Computed values

B4EuGa3O12 in C2 | r2SCAN meta-GGA | me* (DOS) 11 m0 | effective density of states in the conduction band at room temperature 8.9e+20 cm⁻³ | separation between the lowest conduction band and the next one of the same spin 4.92 eV | exchange splitting between the conduction band minima of the two spin channels 3.95 eV | valence-band hole effective mass 3.0 m0 | density-of-states mass md* for holes 2.0 m0